Calculated properties

According to r2SCAN with HSE06 band edges, Ta on Ge's site in zinc-blende GeSi in F-43m (in the growth that favours it most) has a ΔH_f (E_F = E_VBM + E_g/2) of 4.67 eV.
According to AM05, the (100) MnAg₃Se₄ surface in No. 121 (11.7 Å slab) has a work function of 5.39 eV.
At the r2SCAN meta-GGA level, Sr₂ZrO₂S₂ in No. 139 shows an E above hull of 79 meV per atom, a cohesive energy of the solid of 5.91 eV/atom and a density of 4.44 g/cc.
According to r2SCAN with the gap of HSE06, with independent particles, Cd₂ZnTe₃ in No. 9 has a maximum principal index of refraction at λ = 1550 nm of 2.74.
At the r2SCAN+rVV10 with HSE06 band edges level, an Ag_Ca center in CaAgBi in No. 186 (at the defect's most favorable μ limit) shows a formation energy at the VBM for charge state 0 of 0.43 eV, a formation energy at the VBM for charge state -1 of 0.44 eV, a formation energy at the VBM for charge state -2 of 0.86 eV and a formation energy at the VBM for charge state -3 of 1.46 eV.
According to r2SCAN meta-GGA, MnGa₄Al in No. 140 has a main component V_zz of the EFG tensor at Mn of -1.42 ×10²¹ V/m², a η_Q(Mn) of 0.00, a Mn quadrupolar coupling constant C_Q (absolute value) of 11.4 MHz, a highest Mn NQR frequency of 3.41 MHz, a main component V_zz of the EFG tensor at Ga of -6.96 ×10²¹ V/m² and a η_Q(Ga) of 0.99.
According to HSE06 hybrid DFT, Rh₇Ag in No. 225 (biaxial ε_∥ = +1.2%, (001) plane) has a density of states N(E) averaged over approximately E_F ± 0.2 eV of 0.897 states/eV per atom, a strain energy E_s of 3.919 meV per atom and a ⟨σ_∥⟩ (tension positive) of 3.776 GPa.
At the PET-OMAD-S (machine-learned potential) level, Ca₄AsTe₂Cl in No. 139 shows a VRH shear modulus G of 22.90 GPa, a Young's modulus E in the Hill approximation of 57.07 GPa, a second-order elastic constant C11 of 96.25 GPa, a second-order elastic constant C12 of 15.16 GPa, a second-order elastic constant C13 of 17.95 GPa and a second-order elastic constant C33 of 53.61 GPa.
According to HSE06+SOC, BaAg2SnTeS3 in P1 has a σ/τ (undoped, best-conducting axis, 600 K) of 1.1e-05 ×10¹⁸ per Ω m s, a σ/τ (undoped, best-conducting axis, 900 K) of 0.0015 ×10¹⁸ per Ω m s, a second-largest principal value of intrinsic σ/τ at 600 K of 8.2e-06 ×10¹⁸ per Ω m s, a second-largest principal value of intrinsic σ/τ at 900 K of 0.0011 ×10¹⁸ per Ω m s, an undoped σ/τ along the least conducting axis at 600 K of 4.8e-06 ×10¹⁸ per Ω m s and an undoped σ/τ along the least conducting axis at 900 K of 0.00065 ×10¹⁸ per Ω m s.
At the r2SCAN with HSE06 band edges level, a V_O center in Ca₃SiO in No. 74 (remark: further charges may be stable) shows a (+1/0) level relative to the valence band maximum of 0.12 eV and a (+1/0) level's depth below the conduction band minimum of 0.47 eV.
At the r2SCAN meta-GGA level, Rb₂KInH₆ in No. 225 shows an average volume of rubidium atoms by Bader partitioning of 29.3 Å^3, an average volume of potassium atoms by Bader partitioning of 20.9 Å^3, an average volume of indium atoms by Bader partitioning of 17.5 Å^3 and an average volume of hydrogen atoms by Bader partitioning of 14.0 Å^3.
At the r2SCAN+rVV10 level, AuTeSe₄ in No. 12 shows a number of electrons in occupied 4p states per Se atom of 4.2 and an occupied Se 4p band center relative to the Fermi level of -3.99 eV.